DFT results

optB88-vdW gives rhombohedral ordered Ge$_{0.4}$Si$_{0.6}$ (No. 166) a cell volume V (hexagonal axes, 30 atoms) of 655.1 Å³ and a volume per atom of 21.84 Å³. PBEsol predicts that MoV4 (P-1) has a cell volume V (5 atoms) of 66.95 Å³. r²SCAN+rVV10 gives tetragonal Tl$_2$BeTe$_2$ (No. 115) a cell volume V (Z = 1) of 144.8 Å³. PBEsol predicts that tetragonal PtAg$_2$Zn$_3$ (No. 123) has a cell volume V (6 atoms) of 88.67 Å³. r²SCAN+rVV10 gives rhombohedral ordered ZnS$_{0.2}$Se$_{0.6}$Te$_{0.2}$ (No. 160) a cell volume V (hexagonal axes) of 686.9 Å³, a number of atoms in the cell of 30 and a volume per atom of 22.90 Å³. r2SCAN gives Ir3NiSi2 (I-42d) a cell volume V of 341.8 Å³ and a number of atoms in the cell of 24. r²SCAN+rVV10 gives LuOBr (P4/nmm) a cell volume V (6 atoms) of 116.3 Å³. rev-vdW-DF2 predicts that orthorhombic BiScS$_3$ (No. 62) has a cell volume V of 445.4 Å³, a number of atoms in the cell of 20 and a volume per atom of 22.27 Å³.